Simulation summary

1. Ca4AgBi in C2/c, #15: r2SCAN meta-GGA electrons per atom (filled shells, Ag 4d) 9.9, band centre from the Fermi level (filled shells, Ag 4d) -5.10 eV, electrons per atom (filled shells, Bi 6s) 1.9, band centre from the Fermi level (filled shells, Bi 6s) -11.12 eV, electrons per atom (filled shells, Bi 6p) 4.9, band centre from the Fermi level (filled shells, Bi 6p) -2.61 eV
2. PtAuSn4 in P4/mmm, #123: PET-OMat-S (machine-learned potential) volume 24.8 Å³ per atom
3. Fe6O7F5 in C2, #5: r2SCAN+U electron mass (along c) 0.76 m_e, electron mass (along b) 1.1 m_e, electron mass (along a) 12 m_e
4. antifluorite Mg2Sn in Fm-3m, interstitial H: r2SCAN with HSE06 band edges (remark: further charges may be stable) transition level above valence band (+1/-1) 0.12 eV, transition level below conduction band (+1/-1) 0.08 eV
5. film of trigonal hafnium disulfide (0001) on rhombohedral ZnPdF6(0001): r2SCAN+rVV10 with HSE06 band edges valence offset (film less substrate) 3.05 eV, conduction offset (film less substrate) 0.996 eV
6. LiB13C2 in Imma, #74, P dopant on a C site (P_C): DD-RSH-CAM transition level above valence band (+1/0) 1.47 eV, transition level below conduction band (+1/0) 2.16 eV, transition level above valence band (0/-1) 1.67 eV, transition level below conduction band (0/-1) 1.95 eV
7. Na2PdBr5 in Cmcm, #63: r2SCAN+rVV10 daylight through a 10 nm film 65 %, width of hyperbolic range 1.51 eV, mean interband ε2 from 800 to 2500 nm 0.75
8. MgRuSi in P4/nmm, #129: r2SCAN meta-GGA mean Bader basin volume (Mg) 6.7 Å³, mean Bader basin volume (Ru) 21.1 Å³, mean Bader basin volume (Si) 22.2 Å³
9. La2PdSi3 in Imm2: r2SCAN meta-GGA states at the Fermi level 0.38 per eV per atom
10. NiPt3 in Cmmm, (001) surface, ending in half a plane of NiPt over 2 Pt: r2SCAN meta-GGA tensile surface stress averaged over directions 2.6 N/m
11. CaRh6As4 in P-6m2: r2SCAN meta-GGA mean phonon frequency (Ca) 186 cm-1, mean phonon frequency (Rh) 148 cm-1, mean phonon frequency (As) 192 cm-1
12. Ba2IrGe in R3m, #160: r2SCAN+rVV10 formation energy -0.49 eV per atom
13. BaNiPdZn in R3m, #160: r2SCAN meta-GGA volume 22.3 Å³ per atom
14. rutile cobalt(II) fluoride (100)/rhombohedral KNdTe2(10-14) junction: r2SCAN+rVV10 work of separation 0.83 J/m², shortest distance across 2.37 Å, interface dipole 1.06 eV
15. C7H2N4O4 in P21/c: r2SCAN+rVV10 shifted to the HSE06 gap refractive index at long wavelengths 2.03, electronic permittivity 4.12, refractive index at 589 nm 2.41, birefringence at long wavelengths 0.842, birefringence at 589 nm 1.340, onset of direct absorption at 1 per μm 2.25 eV
16. ThPuH5 in P4/mmm: r2SCAN meta-GGA sizes of spin moments (with spin-orbit coupling, Pu) 4.47 μB